compound	space group	method	result
CsBHBr3	P21/c	HSE06+D3	conventional cell volume (Z = 4) 678.5 Å³; volume per atom 28.27 Å³
Ti4Ir	I4/m	DFT-PBEsol	volume of the conventional unit cell 154.7 Å³; number of atoms in the cell 10; volume per atom 15.47 Å³
monoclinic YCuS2	Cm	DFT-r2SCAN	unit cell volume 162.0 Å³; number of atoms in the cell 8
monoclinic ZnCd5Se3Te2S	Pm	Stillinger-Weber (force field)	volume of the conventional unit cell (12 atoms) 339.1 Å³
NbZr2O6	Immm	DFT-r2SCAN	volume of the conventional unit cell (18 atoms) 193.5 Å³
FeCo2Pd3	Cm	DFT-PBEsol	unit cell volume 154.0 Å³; number of atoms in the cell 12
rhombohedral La2PbSnO6	R3	DFT-PBEsol	unit cell volume (hexagonal axes) 480.7 Å³; number of formula units Z 3; volume per atom 16.02 Å³
monoclinic Ga7AlN8	Cm	DFT-r2SCAN	cell volume (32 atoms) 361.7 Å³
MnI2	P63mc	r²SCAN+U	cell volume V 216.7 Å³; number of atoms in the cell 6
tetragonal HfGeSi2O8	I-4m2	DFT-r2SCAN	unit cell volume 241.5 Å³; number of formula units Z 2
3C-SiC	F-43m	DFT-PBE	volume of the unit cell 84.01 Å³; number of formula units Z 4
rhombohedral SrCaIr3Rh	R-3m	DFT-PBEsol	cell volume V (hexagonal axes) 649.2 Å³; number of formula units Z 6; volume per atom 18.03 Å³